Calculated properties

At the r2SCAN, for the best-conducting or the mean polarisation level, CaScO2 (R-3m) (wavelength: 633, thickness: 10) shows an energy of the lowest-lying plasmon mode for the most conducting or the mean polarization of 2.84 eV.
At the r2SCAN, for the best-conducting or the mean polarisation level, strontium nickel phosphide (SrNiP) (P6_3/mmc) (wavelength: 633, thickness: 10) shows an energy of the lowest-lying plasmon mode for the most conducting or the mean polarization of 14.36 eV.
At the r2SCAN, for the best-conducting or the mean polarisation level, Nb2BN (Cmcm) (remark: above a zero of ε1 at 2.03 eV that is too damped to count) shows an energy of the lowest-lying plasmon mode for the most conducting or the mean polarization of 23.61 eV.
At the r2SCAN, for the best-conducting or the mean polarisation level, RuPdAl2 intermetallic (Fm-3m) shows an energy of the lowest-lying plasmon mode for the most conducting or the mean polarization of 20.01 eV.
According to PBEsol, for the best-conducting or the mean polarisation, yttrium iridium carbide (YIr3C) (Pm-3m) (wavelength: 633, thickness: 10) has an energy of the lowest-lying plasmon mode for the most conducting or the mean polarization of 7.99 eV.
According to r2SCAN, for the best-conducting or the mean polarisation, Ba2HgSbO6 (R-3) has an energy of the lowest-lying plasmon mode for the most conducting or the mean polarization of 1.97 eV.
According to r2SCAN, for the best-conducting or the mean polarisation, scandium hafnium titanium nitride (ScHfTi2N4) (P3m1) has an energy of the lowest-lying plasmon mode for the most conducting or the mean polarization of 2.60 eV.
At the PBEsol, for the best-conducting or the mean polarisation level, L12 AlCu3 (wavelength: 800, thickness: 10) shows an energy of the lowest-lying plasmon mode for the most conducting or the mean polarization of 17.97 eV.
At the r2SCAN, for the best-conducting or the mean polarisation level, Li2PbSn2 intermetallic (Cmmm) shows an energy of the lowest-lying plasmon mode for the most conducting or the mean polarization of 13.14 eV.
According to r2SCAN, for the best-conducting or the mean polarisation, calcium ruthenium phosphide (CaRu2P2) (I4/mmm) (wavelength: 633, thickness: 10) has an energy of the lowest-lying plasmon mode for the most conducting or the mean polarization of 20.27 eV.
At the r2SCAN, for the best-conducting or the mean polarisation level, magnesium palladium tin antimonide (Mg3Pd3SnSb2) (I-4m2) shows an energy of the lowest-lying plasmon mode for the most conducting or the mean polarization of 2.35 eV.
According to r2SCAN, for the best-conducting or the mean polarisation, SrPdZn2 intermetallic (Cmcm) has an energy of the lowest-lying plasmon mode for the most conducting or the mean polarization of 10.41 eV.
At the r2SCAN, for the best-conducting or the mean polarisation level, LuMgPd2 intermetallic (P4/mmm) shows an energy of the lowest-lying plasmon mode for the most conducting or the mean polarization of 12.49 eV.
According to r2SCAN, for the best-conducting or the mean polarisation, CeMg2Si2-type Pd2BaAs2 (remark: above a zero of ε1 at 1.56 eV that is too damped to count) has an energy of the lowest-lying plasmon mode for the most conducting or the mean polarization of 12.40 eV.
According to r2SCAN+rVV10, for the best-conducting or the mean polarisation, BaAg2Bi2 intermetallic (P2_1/m) (remark: above a zero of ε1 at 1.65 eV that is too damped to count) has an energy of the lowest-lying plasmon mode for the most conducting or the mean polarization of 10.66 eV.
According to r2SCAN, for the best-conducting or the mean polarisation, CaHg5Zn2 intermetallic (Immm) has an energy of the lowest-lying plasmon mode for the most conducting or the mean polarization of 8.68 eV.
According to r2SCAN, for the best-conducting or the mean polarisation, scandium hafnium nitride (ScHfN2) (Fd-3m) has an energy of the lowest-lying plasmon mode for the most conducting or the mean polarization of 2.52 eV.
At the PBEsol, for the best-conducting or the mean polarisation level, lithium magnesium platinum germanide (LiMgPtGe) (F-43m) (wavelength: 633, thickness: 10) shows an energy of the lowest-lying plasmon mode for the most conducting or the mean polarization of 1.95 eV.
According to r2SCAN, for the best-conducting or the mean polarisation, Ca3Au4 (R-3) (remark: above a zero of ε1 at 3.85 eV that is too damped to count) has an energy of the lowest-lying plasmon mode for the most conducting or the mean polarization of 10.92 eV.
According to r2SCAN, for the best-conducting or the mean polarisation, Lu2Pd2In (P4/mbm) has an energy of the lowest-lying plasmon mode for the most conducting or the mean polarization of 13.47 eV.